Simulation summary

stannite-type Cu$_{2}$SiTe$_{4}$Zn by r2SCANh => magnetic moment per formula unit 0.00 μB
C$_{5}$Co$_{5}$NaY$_{4}$ (P4$_{2}$/m, tetragonal) by r2SCAN meta-GGA => net moment per formula unit 0.00 μB
Pd$_{3}$V (Fmmm, orthorhombic) by HSE06 hybrid DFT (remark: another spin order may be lower) => net moment per formula unit 2.62 μB
Ca2ScOsO6 (P21/c) by r2SCAN meta-GGA => net magnetic moment 0.00 μB/formula unit
BaMg24Zn7S32 (P-43m) by r2SCANh => magnetic moment 0.00 μB/formula unit
Co$_{3}$FeP$_{2}$ (P4mm, tetragonal) by r2SCAN meta-GGA => total magnetic moment 0.00 μB/formula unit
Cl$_{3}$FRb$_{2}$V (Immm, orthorhombic) by AM05 (remark: not the ground state) => total magnetic moment per formula unit 3.00 μB
AgNaO (I4/mmm, tetragonal) by r2SCAN meta-GGA => net moment per formula unit 0.00 μB
Ca$_{2}$IrSm (Cmcm, orthorhombic) by HSE03 (remark: another spin order may be lower) => total magnetic moment per formula unit 6.24 μB
CrCuMnO$_{4}$ (Imma, orthorhombic) by r2SCAN meta-GGA => net moment per formula unit 0.00 μB
LiSn (Pmma, orthorhombic) by r2SCAN+rVV10 => total spin moment per formula unit 0.00 μB
MnN (I4/mmm, tetragonal) by mBEEF => magnetic moment 0.00 μB per formula unit
CoPtNi2 (I4/mmm) by optB86b-vdW => net magnetic moment 3.36 μB per formula unit
Ba$_{2}$FeO$_{6}$Pt (Fm$\bar{3}$m, cubic) by PBEsol+SOC => total spin moment 5.34 μB per formula unit
NbRe$_{5}$Te$_{8}$ (P1, triclinic) by r2SCAN+rVV10 => net magnetic moment 0.00 μB per formula unit
B$_{4}$CrGd (Cmmm, orthorhombic) by r2SCAN meta-GGA => magnetic moment 0.00 μB per formula unit
CsNbCl6 (C2/c) by GGA-PBE => net magnetic moment 0.00 μB per formula unit
Na2MnU2(C2O4)6·4H2O (P-1) by r2SCAN+U => magnetic moment 9.00 μB per formula unit
Cs$_{2}$F$_{6}$Pt (P$\bar{3}$m1, trigonal) by r2SCAN+rVV10 => total magnetization 0.00 μB per formula unit
ZrNi4 (Imma) by r2SCAN meta-GGA => net moment 0.11 μB/formula unit
Bi$_{2}$Sb$_{2}$Te$_{3}$ (R$\bar{3}$m, rhombohedral) by r2SCAN+rVV10 => total magnetic moment per formula unit 0.00 μB
CsAgMnTe2 (Cmme) by r2SCAN+rVV10 => total magnetization 0.00 μB per formula unit
FeAuSeI (I212121) by GGA-PBE => total magnetic moment per formula unit 0.00 μB
Pd$_{8}$Si$_{8}$Y$_{3}$ (P4/mmm, tetragonal) by r2SCAN meta-GGA => total spin moment 0.00 μB/formula unit